First-principles data

When C6H8MnO4S2 [No. 18] is calculated with r2SCAN+rVV10, the electron band mass is 7.30 m0.
When Ag6Al5 [No. 2] is calculated with DFT (r2SCAN), the computed VBM–CBM gap is 0.00 eV.
When boron on the carbon site (next to 4 Hf and 2 Zr) in HfZr2C3 [No. 139] (1 in every 15 substituted) is calculated with r2SCAN+D3(BJ)-ATM, the DOS near E_F (about ±0.4 eV) is 0.173 states/eV per atom.
When a FePt(100) (P4/mmm) contact to GaO2H(100) (Pnma) is calculated with r2SCAN+rVV10 with HSE06 band edges (remark: this method failed a lab check: a barrier's change between two metals on one substrate), the barrier height Φ_Bn is 1.03 eV and the barrier height Φ_Bp is 4.50 eV.
We ran r2SCAN+rVV10 on P-3m1 Ag2F(10-10) on F-43m GaP(110) (remark: this method failed a lab check: work of separation) and found that its interfacial work of separation is 1.75 J/m^2.
When the (10-10) surface of MnBe2 [P63/mmc] (ending in 2 Be over 2 Be and 2 Be and, on the other side, ending in Mn2Be over Mn2Be) is calculated with DFT (r2SCAN), the average surface formation energy is 2.71 J/m^2 and the mean surface stress (f_xx + f_yy)/2 (tension positive) is 0.3 N/m.
We ran r2SCAN+U on BaWF6 [No. 12] and found that its computed VBM–CBM gap is 2.44 eV.
We ran DFT (r2SCAN) on a neutral vacancy on the strontium sublattice in cubic perovskite SrNbO3 [No. 221] (μ_Sr at the Sr-rich limit) and found that its defect formation enthalpy ΔH_f is 1.97 eV.
We ran DFT (LDA) on Mo2Al3 [No. 139] (ε_biax = +2.4% in the (001) plane) and found that its DOS near E_F (about ±0.2 eV) is 0.521 states/eV per atom.
We ran r2SCAN+rVV10 on the W(110)/monolayer HfS2 junction (remark: the sheet didn't stay whole) and found that its energy per unit area to separate the interface into unrelaxed slabs is 2.38 J/m^2, its out-of-plane spacing between the 2D layer and the electrode is 2.25 angstrom, its work function Φ of the contact is 4.94 eV and its shift of the vacuum level caused by the 2D overlayer is -0.110 eV.
We ran DFT (r2SCAN) on SnCN2 [No. 194] and found that its K/μ is 3.52, its speed of sound (longitudinal) is 4.62 km/s, its sound velocity v_T (shear mode) is 2.10 km/s, its average acoustic velocity is 2.37 km/s, its Debye temperature is 277 K and its minimum lattice thermal conductivity κ_min is 0.76 W/mK.
We ran DFT (LDA) on K2RbBiF6 [No. 146] (ε_biax = +2% in the (11-20) plane) and found that its average volume per atom is 19.7 Å³ per atom.
When Tl2U3SbO12 [No. 12] is calculated with r2SCAN+U shifted to the HSE06 gap, the direct absorption edge (α = 1 μm⁻¹) is 4.22 eV, the computed offset of the absorption onset above the band gap is 1.31 eV, the direct absorption edge (α = 10 μm⁻¹) is 4.42 eV, the absorption coefficient at 589 nm from direct transitions is 0.00 per μm and the limiting efficiency of a 0.5-micrometre-thick solar cell based on the direct absorption spectrum is 0.8 %.
When CsNbN2 [No. 227] is calculated with DFT (r2SCAN), the ΔE_hull is 9 meV/atom, the E_coh per atom is 5.18 eV atom⁻¹ and the mass density is 4.79 g/cm3.
We ran DFT (r2SCAN) on SiO2 [No. 14] (ε_biax = -2.4% in the (001) plane) (remark: doubtful: two programs disagree under PBEsol) and found that its ε_zz (z normal to the (001) plane) is 0.130 %.
When Yb2YTaO7 [No. 63] is calculated with DFT (r2SCAN), the net magnetic moment μ is 0.00 μ_B/atom.
When Al2TaC2 [No. 15] is calculated with DFT (r2SCAN), the average volume per atom is 11.7 Å³ per atom.
We ran r2SCAN+rVV10 on CaSnSe3 [No. 148] (300 K) and found that its lattice thermal conductivity is 2.3 W/mK, its monoisotopic lattice thermal conductivity is 2.3 W/mK, its lattice thermal conductivity including grain-boundary scattering (100 nm grains) is 1.6 W/mK, its lattice thermal diffusivity α_L is 1.6 mm²/s, its heat capacity at constant volume (C_v) is 1.45 MJ/(m³ K) and its heat-capacity-weighted anharmonic phonon linewidth as a percentage of frequency is 2.4.
When ordered Cd0.2Zn0.8Se0.2Te0.8 [No. 44] is calculated with DFT (LDA) (remark: doubtful: it includes the strain energy of another functional's geometry), the enthalpy of formation is -0.41 eV atom⁻¹.
We ran hybrid DFT (HSE06) on NaTbS2 [No. 166] and found that its optical dielectric constant is 4.68, its index of refraction (n) is 2.16, its birefringence magnitude is 0.247, its below-bandgap Fresnel reflectance is 0.135 and its clamped-ion polarisability is 12.0 Å³ per formula unit.
We ran DFT (PBEsol) on molybdenum on the scandium site (site 1 of 2) in Sc2S3 [No. 70] (1 in every 16 substituted) and found that its total spin moment per cell is 3 μ_B and its highest spin magnetic moment among all atomic sites is 1.710 μ_B.
When CsAg2Cl3 [No. 71] is calculated with DFT (LDA), the average volume per atom is 25.5 Å³ per atom.
We ran DFT (r2SCAN) on NiPt(CN)6 [No. 225] and found that its mean vibrational wavenumber of the Ni sublattice is 215 cm-1, its mean vibrational wavenumber of the Pt sublattice is 176 cm-1, its mean vibrational wavenumber of the C sublattice is 750 cm-1 and its mean vibrational wavenumber of the N sublattice is 588 cm-1.
When KAsF6 [No. 166] is calculated with DFT (r2SCAN), the density of states effective mass for electrons is 0.87 m0, the effective density of states at the conduction band edge at 300 K is 2e+19 per cm³, the spacing of the two lowest CBs is 4.60 eV, the m_h is 4.2 m0, the effective hole mass for density of states calculations is 4.3 m0 and the effective DOS N_v (T = 300 K) is 2.3e+20 per cm³.
We ran hybrid DFT (HSE06) on Sr2MnSnSe5 [No. 36] and found that its computed min. direct gap is 0.71 eV and its computed electronic band gap E_g with SOC included is 0.67 eV.
When Ta3NbW [No. 12] is calculated with DFT (r2SCAN), the stiffness coefficient c46 is -7.9 GPa.
We ran DFT (r2SCAN) on SrAgZn2In [No. 44] and found that its average volume per atom is 22.7 Å³ per atom.
When RbCuO2 [No. 63] is calculated with DFT (r2SCAN), the average on-site force constant of Rb is 41 N/m, the average on-site force constant of Cu is 454 N/m and the average on-site force constant of O is 214 N/m.
We ran r2SCAN+U on CdV2O(PO4)2 [No. 62] and found that its effective DOS N_v (T = 300 K) is 8e+19 per cm³, its energy offset ΔE to the next same-spin valence band is 0.00 eV and its absolute VBM↑–VBM↓ separation is 2.09 eV.
We ran DFT (r2SCAN) on Co migration by the interstitial mechanism in SnO [P4/nmm] (tetragonal, charge +1, unpaired electrons: 2) and found that its (0 0 1) in-plane migration barrier is 0.58 eV.
We ran DFT (r2SCAN) on Sc3FeC4 [No. 71] and found that its electron occupation of the 3d subshell per scandium atom is 1.8, its centroid of the occupied Sc 3d PDOS (E_F = 0) is -3.01 eV, its electron occupation of the 3d subshell per iron atom is 6.6, its centroid of the occupied Fe 3d PDOS (E_F = 0) is -2.86 eV, its electron occupation of the 2p subshell per carbon atom is 3.4 and its centroid of the occupied C 2p PDOS (E_F = 0) is -4.47 eV.
When BiPaS4 [P2/m] is calculated with r2SCAN+rVV10, the average volume per atom is 27.3 Å³ per atom.